monoclinic HfRe2S3Se2Te (Cm)
functional: r2SCAN+rVV10
cell volume V (18 atoms): 372.9 Å³

orthorhombic Mo2W3 (Fmmm)
functional: SevenNet-l3i5 (machine-learned potential)
cell volume V (20 atoms): 321.8 Å³

CrMn2Al5 (I4/mmm)
functional: HSE06
remark: doubtful
cell volume V (16 atoms): 241.1 Å³
volume per atom: 15.07 Å³

indium antimonide
functional: PBE
cell volume V (8 atoms): 295.3 Å³

Heusler AlCo2Nb
functional: r2SCAN
cell volume V: 208.6 Å³
number of formula units Z: 4

SnCdSSe (P2/m)
functional: LDA
cell volume V: 178.6 Å³
number of formula units Z: 2

cubic boron arsenide
functional: LAK
cell volume V: 112.7 Å³
number of atoms in the cell: 8

tetragonal Al4InP4Sb (I-4)
functional: HISS
cell volume V: 454.7 Å³
number of formula units Z: 2